Simulation summary

C20H22O4 (space group C2, No. 5); r²SCAN+rVV10; B_0: 12 GPa
Ac2Mn2S5 (space group C2/m); DFT (r2SCAN); Mn-projected spin moment magnitude from a calculation with spin-orbit coupling: 4.13 μ_B
Co(BF4)F (space group C2/c, No. 15); r²SCAN+U; distance to the convex hull: 0.0 meV/atom; calculated density: 3.07 g/cm^3
C18H20N2O4S2 (space group P-1, No. 2); r²SCAN+rVV10; electron effective mass m_n* (density of states): 3.3 m₀; CB effective density of states at room temperature: 1.5e+20 per cm³; energy separation between the two lowest conduction bands: 0.37 eV; hole effective mass: 2.1 m₀; density of states effective mass of holes: 3.0 m₀; VB effective density of states at room temperature: 1.3e+20 per cm³
substitutional P on the Ge/Si site at the Ti5Si3(0001)/Si0.5Ge0.5(111) interface, sheet concentration of 1.88×10¹⁴ atoms/cm²; DFT (r2SCAN) (remark: another sort of site lies lower; an idealized interface; this method failed its lab check); n-type Schottky barrier Φ_Bn: 0.44 eV; p-type SBH: 0.16 eV
NaI3O8 (space group P-4); derived from diffusion Monte Carlo on cohesion (with LDA's fixed nodes) and from the RPA on formation and cohesion (on r²SCAN's orbitals); amount by which the random phase approximation underestimates the cohesive energy: 0.11 eV atom⁻¹
Ba2N2I (space group C2/c); r²SCAN+rVV10; smallest nitrogen–nitrogen separation d_min: 1.29 Å; Ba–N nearest-neighbor distance: 2.56 Å; Ba–I nearest-neighbor distance: 3.57 Å
YPd3Pt2 (space group R-3m, No. 166); DFT (r2SCAN); width of the hyperbolic region: 0.00 eV; interband ε_2 averaged over 800–2500 nm: 44
Ti2MoCu (space group P4/mmm, No. 123); the RPA on a reaction (on r²SCAN's orbitals); RPA energy released on H2 uptake: 1.44 eV per molecule
Ba3MnRu2O9 (space group P-3m1); r²SCAN+U; maximum phonon frequency: 713 1/cm; highest longitudinal-optic mode frequency at the Brillouin zone centre: 705 1/cm; average phonon frequency: 295 1/cm; Debye temperature from the mean phonon frequency: 565 K; widest phononic band gap: 44 1/cm; zero-point energy: 54.8 meV/atom
CaNi4Si2 (space group I4/mcm, No. 140); DFT (r2SCAN); free-carrier plasma frequency: 3.54 eV; rms electron group velocity at E_F: 3.75 ×10⁵ m/s; electrical resistivity times electron MFP: 15.7 ×10⁻¹⁶ Ω m²; plasma frequency along the direction where it is lowest: 3.12 eV; maximum Drude plasma frequency: 4.26 eV; ρ × λ (best axis): 10.9 ×10⁻¹⁶ Ω m²
ZnAl10O16 (space group R3m, No. 160), temperature: 300; Boltzmann equation in PET-MAD, on a structure that the potential relaxed and DFT didn't; fractional contribution of the wave-like channel to κ_ph at room temperature from the BTE using a machine-learning potential (MLP): 3.78 %; proportion of heat-carrying phonon scattering due to 4-phonon interactions at room temperature (Peierls-Boltzmann equation, machine-learning force field): 2.4 %; phonon mean-free-path at a normalised accumulated thermal conductivity of 0.5 at room temperature (Peierls–Boltzmann equation, ML interatomic potential): 107.9 nm; κ_L along a at room temperature (MLIP, BTE): 20.65 W/mK; bb component of the lattice thermal conductivity tensor at room temperature (BTE with MLIP force constants): 20.65 W/mK; κ_L along c at room temperature (MLIP-BTE): 15.31 W/mK
TiAg4 (space group I4/m), (100) surface, 9.6 Å film; DFT (PBEsol); surface energy per unit area: 1.81 J m⁻²
Mg4CuIn (space group C2/c); DFT (r2SCAN); absolute value of eQV_zz/h at the indium nucleus: 72.1 MHz; highest nuclear quadrupole resonance frequency of indium: 11.9 MHz
YbMg2Sb2 (space group P-3m1, No. 164); HSE06 + spin-orbit coupling; S_a (undoped, 600 K): -438 uV/K; S_a (undoped, 900 K): -464 uV/K; undoped c-axis Seebeck coefficient at 600 K: 284 uV/K; undoped c-axis Seebeck coefficient at 900 K: -45 uV/K
HfTaFe2 (space group P4/mmm); DFT (r2SCAN); electronic density of states at the Fermi level N(E_F): 0.59 per eV per atom